Crystal & Symmetry & Method & Visible light transmission (VLT) through a 10 nm film [%] & Spectral width of the indefinite-permittivity range [eV] & Average interband ε₂ between 800 and 2500 nm \\
\hline
ZrTe$_2$ & No. 166 & r2SCAN+rVV10 & 63 & 0.13 & 14 \\
Ir2Al2Si & P-3m1 & r2SCAN & 55 & 0.00 & 15 \\
Ca$_2$Y$_3$Te$_6$ & No. 12 & r2SCAN+rVV10 & 76 & 0.03 & 0.04 \\
ScO & No. 194 & r2SCAN & 52 & 0.22 & 6.0 \\
LaYS$_2$ & No. 166 & r2SCAN & 72 & 0.00 & 7.0 \\
SrAgPb2Cl8 & P2/m & r2SCAN+rVV10 & 89 & 0.90 & 0.74 \\
Rb & No. 139 & r2SCAN & 94 & 0.00 & 0.15 \\
Ca2Y2Au3 & R-3m & r2SCAN & 53 & 0.00 & 39 \\